Computed values

Crystal, Space group, Method, Result
Hf3InCN, P-3m1, r²SCAN, number of 5d electrons per hafnium atom in filled states 2.7; centre of gravity of the occupied Hf 5d states with respect to the Fermi energy -3.29 eV; number of 5s electrons per indium atom in filled states 1.1; centre of gravity of the occupied In 5s states with respect to the Fermi energy -5.71 eV; number of 5p electrons per indium atom in filled states 2.2; centre of gravity of the occupied In 5p states with respect to the Fermi energy -2.86 eV
Ni₄GaB, Immm, r²SCAN, number of 2p electrons per boron atom in filled states 2.8; centre of gravity of the occupied B 2p states with respect to the Fermi energy -5.53 eV
RbTlSO₄, Cmcm, r²SCAN, number of 4p electrons per rubidium atom in filled states 6.0; DOS-weighted average of E − E_VBM over occupied Rb 4p states -9.39 eV; number of 6s electrons per thallium atom in filled states 1.9; DOS-weighted average of E − E_VBM over occupied Tl 6s states -2.89 eV; number of 6p electrons per thallium atom in filled states 0.5; DOS-weighted average of E − E_VBM over occupied Tl 6p states -4.64 eV
Ca₃Ni₈Au, R3m, r²SCAN, number of 3d electrons per nickel atom in filled states 9.0; centre of gravity of the occupied Ni 3d states with respect to the Fermi energy -1.64 eV; number of 5d electrons per gold atom in filled states 9.8; centre of gravity of the occupied Au 5d states with respect to the Fermi energy -4.56 eV